DFT results

- Ti5Ga3 [P6_3/mcm]: DFT (r2SCAN) magnetic ordering temperature in the mean-field approximation 198 K, asymptotic Curie temperature 198 K, magnon energy bandwidth 228 meV
- Sc2Ga [P6_3/mmc]: DFT (r2SCAN) magnetic ordering temperature in the mean-field approximation 265 K, asymptotic Curie temperature 265 K, magnon energy bandwidth 290 meV
- Na3AlF7 [P-1]: DFT (r2SCAN) magnetic ordering temperature in the mean-field approximation 0.85 K, asymptotic Curie temperature 0.85 K, magnon energy bandwidth 0.87 meV, spin wave stiffness D 0.65 meV Å², magnetic exchange stiffness (A_ex) 0.00 pJ/m
- CoRuZnSn [F-43m]: DFT (r2SCAN) magnetic ordering temperature in the mean-field approximation 425 K, asymptotic Curie temperature -419 K, magnon energy bandwidth 330 meV, fastest spin-wave speed 180 km s⁻¹
- ferric titanate [Cmcm]: DFT (r2SCAN) magnetic ordering temperature in the mean-field approximation 617 K, asymptotic Curie temperature -740 K
- TlVCl3 [P6_3/mmc]: r²SCAN+U+rVV10 magnetic ordering temperature in the mean-field approximation 546 K, asymptotic Curie temperature -580 K
- Ba2MnNbO6 [C2/c]: r²SCAN+U magnetic ordering temperature in the mean-field approximation 80 K, asymptotic Curie temperature 22 K, magnon energy bandwidth 20 meV, fastest spin-wave speed 7.0 km s⁻¹, slowest magnon speed 0.66 km s⁻¹
- KNi2S2 [I4/mmm]: DFT (r2SCAN) magnetic ordering temperature in the mean-field approximation 1270 K, asymptotic Curie temperature 1270 K, magnon energy bandwidth 1020 meV
- 2H-barium manganite [P6_3/mmc]: DFT (r2SCAN) magnetic ordering temperature in the mean-field approximation 570 K, asymptotic Curie temperature -528 K
- Ti3Ir2Au [P4/mmm]: DFT (r2SCAN) magnetic ordering temperature in the mean-field approximation 359 K, asymptotic Curie temperature 359 K, magnon energy bandwidth 593 meV
- K2Na4Fe2O5 [P4_2/mnm]: DFT (r2SCAN) magnetic ordering temperature in the mean-field approximation 494 K, asymptotic Curie temperature -490 K, magnon energy bandwidth 41 meV
- Ra2NbF8 [Cm]: DFT (r2SCAN) magnetic ordering temperature in the mean-field approximation 34 K, asymptotic Curie temperature -34 K, magnon energy bandwidth 18 meV, fastest spin-wave speed 11 km s⁻¹
- LiAgInF6 [P4_2nm]: DFT (r2SCAN) magnetic ordering temperature in the mean-field approximation 42 K, asymptotic Curie temperature -42 K, magnon energy bandwidth 22 meV, fastest spin-wave speed 16 km s⁻¹
- GdNiB5O10 [P21/c]: r²SCAN+U magnetic ordering temperature in the mean-field approximation 3.7 K, asymptotic Curie temperature -2.1 K